DFT results

Within HSE, Sc3GaO (space group Cmcm) is found to have a unit cell volume (20 atoms) of 334.0 Å³.

ordered LaAs0.25P0.75 (space group R-3m) was studied in r2SCANh, where its unit cell volume (hexagonal axes, 24 atoms) equals 681.6 Å³ and its volume per atom equals 28.40 Å³.